Simulation summary

1. C4Cl6 in C2/m: vdW-DF3-opt1 unit cell volume 464.6 Å³, number of atoms in the cell 20
2. palladium diarsenide in C2/c: PET-OMat-S (machine-learned potential) conventional cell volume (Z = 4) 246.6 Å³
3. Cd7Mg16Sb2Te23 in P1: HSEsol volume of the unit cell 1607 Å³, number of formula units Z 1, volume per atom 33.48 Å³
4. SnPbSe2 in Pmm2: PBEsol unit cell volume (4 atoms) 109.8 Å³, volume per atom 27.46 Å³
5. Li3NaK2Cs2Te4 in Fmm2: PBEsol volume of the conventional unit cell (48 atoms) 1599 Å³
6. PbNi10SiAs2 in I4/mmm: HSEsol unit-cell volume (Z = 2) 335.0 Å³
7. Li3Sn2Bi2 in C2/m: PBEsol volume of the conventional unit cell (14 atoms) 324.1 Å³
8. SnSSe in P-6m2: rev-vdW-DF2 unit cell volume 145.7 Å³, number of formula units Z 2, volume per atom 24.28 Å³
9. glaserite-type Cr2NaK3O8: PBEsol unit-cell volume (14 atoms) 216.1 Å³, volume per atom 15.44 Å³
10. BaBO3 in Pnma: r²SCAN cell volume V 317.0 Å³, number of atoms in the cell 20
11. GaP3N6 in P43212: r2SCAN+rVV10 unit cell volume (Z = 4) 424.0 Å³
12. NaC6H3O5N2·H2O in C2: r2SCAN+rVV10 cell volume (Z = 4) 776.8 Å³
13. Ga4P2NSb in Cm: r²SCAN unit-cell volume (Z = 2) 318.0 Å³
14. In2NiBa6 in P21/c: r²SCAN conventional cell volume (18 atoms) 836.8 Å³
15. Sc7Si3 in Pnma: r²SCAN cell volume 844.0 Å³, number of formula units Z 4
16. rubidium tetrachlorozincate in Pnma: r2SCAN+rVV10 cell volume (28 atoms) 819.3 Å³